First-principles data

Within vdW-DF3-opt1, C1 N3 Nb4 (space group Amm2) is found to have a volume of the unit cell (16 atoms) of 174.4 Å³. LaYBiO2 (space group C2/m) was studied in r²SCAN+rVV10, where its unit cell volume (40 atoms) equals 864.8 Å³. Within r²SCAN+rVV10, Bi4 Cr2 Sn1 (space group P4/mmm) is found to have a unit cell volume (7 atoms) of 188.2 Å³. Within DFT (r2SCAN), Co5 Ti3 (space group Cmmm) is found to have a conventional cell volume of 201.4 Å³ and a number of formula units Z of 2. Ag1 Ga2 Mn1 Te4 (space group I-42m) was studied in hybrid DFT (HSE06), where its unit cell volume (16 atoms) equals 511.3 Å³. Te1 Zn1 (space group P4_2/mnm) was studied in PBEsol+U, where its volume of the unit cell (8 atoms) equals 232.8 Å³ and its volume per atom equals 29.09 Å³. Within DFT (r2SCAN), Ag2 Ge1 Mg1 O4 (space group Pc) is found to have a unit cell volume (Z = 2) of 221.0 Å³ and a volume per atom of 13.81 Å³. Within MACE-MPA-0 (machine-learned potential), gamma-Li3PO4 is found to have a unit cell volume of 330.5 Å³ and a number of formula units Z of 4. Ba1 La3 O12 Sr8 (space group P4/mmm) was studied in DFT (r2SCAN), where its unit cell volume equals 416.6 Å³ and its number of formula units Z equals 1. Within SevenNet-l3i5 (machine-learned potential), Eu (space group P6_3/mmc) is found to have a cell volume V of 86.74 Å³ and a number of atoms in the cell of 2. Within r²SCAN+rVV10, Mg1 P2 Zn2 (space group P-3m1) is found to have a volume of the conventional unit cell of 85.30 Å³ and a number of atoms in the cell of 5. Cu1 S1 Te2 (space group Cm) was studied in DFT-PBEsol, where its unit cell volume (Z = 2) equals 181.5 Å³. MnCo (space group Pm-3m) was studied in HISS (remark: doubtful), where its volume of the unit cell equals 30.51 Å³ and its number of atoms in the cell equals 2. Within DFT (r2SCAN), demicheleite-(Br) (BiSBr) is found to have a volume of the unit cell of 346.3 Å³ and a number of atoms in the cell of 12. Within DFT (r2SCAN), Mn3Fe3GeP2 (space group P-6) is found to have a unit cell volume of 106.8 Å³ and a number of formula units Z of 1. LiZn2BO4 (space group I-4) was studied in DFT (r2SCAN), where its cell volume V (16 atoms) equals 148.5 Å³.